DFT results

Within HSE06+D3(BJ), rhombohedral Th₂S₂SeH₂ [R3̄m, rhombohedral] is found to have a theoretical band-gap energy of 3.5 eV.
Within r²SCAN, orthorhombic MnTi₅Cr₂Zr₄ [Amm2, orthorhombic] is found to have a theoretical band-gap energy of 0.0 eV.